With DFT (r2SCAN), we obtain for IrPtAl2 in R-3m (2 + 2 superlattice) an E$_{form}$ of -0.98 eV per atom. With DFT (r2SCAN), we obtain for Li$_3$RhNp$_2$Se$_6$ in C2/m an E$_{form}$ of -1.39 eV per atom. Calculations on Sr$_2$Pt$_2$Sb in C2/c with r²SCAN+rVV10 yield an E$_{form}$ of -0.99 eV per atom. Calculations on In$_2$AlGaN$_3$As in Cm with hybrid DFT (HSE06) yield an E$_{form}$ of -0.17 eV per atom. Calculations on Sc3HfBi4 in Cmmm with r²SCAN+rVV10 yield an E$_{form}$ of -0.67 eV per atom. Calculations on KCr2F7 in Cmmm with DFT (r2SCAN) (remark: not the ground state) yield an E$_{form}$ of -3.00 eV per atom. With r²SCAN+rVV10, we obtain for C$_{12}$H$_{14}$BrNO$_2$ in P2$_1$ an E$_{form}$ of -0.13 eV per atom. Calculations on Y$_3$Fe in Cmcm with DFT (r2SCAN) yield an E$_{form}$ of 0.10 eV per atom. With DFT (r2SCAN), we obtain for Sc$_6$IrAu$_5$ in Cmmm an E$_{form}$ of -0.89 eV per atom. With DFT (r2SCAN), we obtain for Zr$_2$CTe in R3m an E$_{form}$ of -1.03 eV per atom. With MACE-MPA-0 (machine-learned potential), we obtain for ZnSe in R$\bar{3}$m (remark: doubtful: it includes the strain energy of another functional's geometry) an E$_{form}$ of -0.60 eV per atom. In experiments on ZnSe (α, F-43m), the formation enthalpy is -157.8 kJ/mol (298.15 K, second-law evaluation, uncertainty 13, torsion-effusion vapour pressure). With DFT (r2SCAN), we obtain for Na5PaS5 in C2/m an E$_{form}$ of -1.57 eV per atom. With DFT (r2SCAN), we obtain for Ca$_3$HfRh$_4$ in P4/mmm an E$_{form}$ of -0.53 eV per atom. With DFT (r2SCAN), we obtain for V$_4$Cr$_3$Ru$_2$ in P$\bar{3}$m1 an E$_{form}$ of -0.20 eV per atom. With DFT (r2SCAN), we obtain for TaMnRhPt in Pmmm an E$_{form}$ of -0.60 eV per atom. Calculations on SrCo$_3$(CO$_3$)$_4$ in R3 with r²SCAN+U yield an E$_{form}$ of -1.75 eV per atom.